DFT results

Compound  Space group  Theory  Unit cell volume (16 atoms) [Å³]
VTe3  Cmcm  r2SCAN+rVV10  403.5